## rhombohedral ordered Mg0.5Zn0.5 [R-3m]
GGA-PBEsol results
remark: doubtful: it includes the strain energy of another functional's geometry
formation energy per atom: 0.04 eV/atom
experimental value: Mg0.5Zn0.5 (phase not stated): formation enthalpy -0.0867 eV/atom (298 K)

## orthorhombic U4O11 [Cmmm]
r2SCAN+U results
ρ: 8.35 g/cm^3
energy above the lowest-energy combination of other phases: 58 meV per atom

## LaReSi [P4/nmm], no spin
GGA-PBE results
ρ: 9.04 g/cm^3
cohesion energy: 5.95 eV/atom
electronic density of states at the Fermi level N(EF): 0.80 per eV per atom

## rhombohedral AgYTe2 [R3m]
r2SCAN+D3 results
average volume per atom: 31.7 A^3/atom

## monoclinic La8P3I9 [C2/m]
r2SCAN+rVV10 results
formation energy per atom: -1.76 eV/atom

## orthorhombic ScFe4Si2 [Pnnm], treated as non-magnetic
r²SCAN results
ρ: 6.30 g/cm^3
cohesion energy: 4.71 eV/atom
electronic density of states at the Fermi level N(EF): 1.45 per eV per atom

## hexagonal Na2BaO(O2) [P63mc]
r²SCAN results
average volume per atom: 15.6 A^3/atom

## monoclinic Cr2H2F3 [C2/c]
r²SCAN results
largest atomic magnetic moment: 2.56 μB
magnetization: 0.00 T
unsigned degree of spin polarisation at EF: 0.0 %
energy change from FM to the most stable non-FM ordering: -42 meV per magnetic atom

## Ti2InC [P63/mmc]
PET-MAD-S 1.6 (machine-learned potential) results
average volume per atom: 15.0 A^3/atom

## Sc2Ti2O5Se2 [I4/mmm]
HSE results
magnetic moment: 0.00 μB/atom

## orthorhombic FeSeS [P21212], periodic 2/2 multilayer
GGA-PBEsol results
average volume per atom: 14.5 A^3/atom

## β-GaSe [P63/mmc], Cd substituting for Ga, 1 in 16
r2SCAN+D3(BJ) results
remark: doubtful
energy of substitution: 1.17 eV

## C15 CuBe2
GGA-PBE results
average volume per atom: 9.0 A^3/atom

## rhombohedral KPb2SbTe4 [R-3m]
derived from perturbation theory for the dielectric response (r2SCAN) results
highest principal index of refraction: 4.40
mean Born dynamical charge on Sb: 6.65 e

## trigonal HfTa2C3 [P-3m1]
GGA-PBEsol results
remark: without LO-TO splitting
highest Γ-point phonon frequency: 662 cm^-1

## orthorhombic Y2WRuB4 [Pmn21]
r²SCAN results
average volume per atom: 12.8 A^3/atom

## D03-ordered Fe3Co
GGA-PBE results
largest atomic magnetic moment: 2.65 μB
magnetization: 2.35 T
unsigned degree of spin polarisation at EF: 18 %
energy change from FM to the most stable non-FM ordering: 230 meV per magnetic atom
experimental value: Fe3Co (phase not stated): saturation magnetisation 2.504 T (298 K)

## zinc-blende ZnSe [F-43m], -1% uniaxial strain along [111]
GGA-PBEsol results
B0: 67 GPa
experimental value: unstrained ZnSe (F-43m): bulk modulus 59 GPa (polycrystal, 298 K)

## Na2PdCl6 [R-3]
r2SCAN+rVV10 results
ρ: 2.95 g/cm^3
cohesion energy: 2.93 eV/atom

## tetragonal Gd2Pt3AuGe4 [P-4m2]
r²SCAN results
average volume per atom: 18.9 A^3/atom

## rhombohedral ordered Cs0.6Rb0.2K0.2I [R3m]
G0W0 with spin-orbit coupling results
computed electronic band gap: 5.91 eV

## 30 nm Ga20In16N36 film with Na–O defect complexes
VASP (PBE+U) results
defect energy level relative to the valence band maximum: 0.8441 eV
barrier to non-radiative electron capture: 0.177 eV
decimal logarithm of the non-radiative Shockley–Read–Hall lifetime: -7.52 s

## monoclinic La6B2C3Br3 [P2/m]
r²SCAN results
current spin polarisation (positive for majority spin): 0.0 %
minimum directional plasma frequency: 0.66 eV
plasma frequency maximized over polarization directions: 3.15 eV
ρλ figure of merit: 43.2 10⁻¹⁶ Ω m²
ρ0λ along the optimal transport axis: 22.7 10⁻¹⁶ Ω m²
resistivity × electron MFP, worst axis: 288.8 10⁻¹⁶ Ω m²

## orthorhombic ordered Ta0.25Nb0.75As0.5P0.5 [Pmm2]
PET-OMAD-S (machine-learned potential) results
average volume per atom: 16.4 A^3/atom

## orthorhombic Na3AlAs2 [Ibam]
DD-r2SCANH with spin-orbit coupling results
computed electronic band gap: 2.24 eV

## In2GaSb3 [I-4m2]
GGA-PBEsol results
formation energy per atom: -0.07 eV/atom

## cubic Lu2ZnSe4 [Fd-3m]
HSE results
computed electronic band gap: 1.09 eV

## orthorhombic CaPtSn [Pnma]
r²SCAN results
ρ: 8.76 g/cm^3
energy above the lowest-energy combination of other phases: -89 meV per atom
cohesion energy: 4.66 eV/atom
electronic density of states at the Fermi level N(EF): 0.37 per eV per atom

## tetragonal LiAlSiO4 [I-4], pair: Al Si
PET-MAD, in a cluster expansion on structures that the potential relaxed and DFT didn't results
remark: or higher
onset temperature of the fully disordered phase (ML-potential cluster expansion): 4000 K

## tetragonal YC2, under +0.75% shear between [001] and [100]
MACE-MPA-0 (machine-learned potential) results
frequency of the lowest Γ-point optical mode (negative values denote imaginary frequencies): 282.9 cm^-1

## monoclinic ordered Cs0.5Rb0.5Au [C2/c]
r²SCAN results
formation energy per atom: -0.32 eV/atom

## Sr point defect in the Ga32In4N36 host
HSE06 with charge correction, and PBE+U band edges corrected to HSE06 results
defect energy level relative to the valence band maximum: 0.9906 eV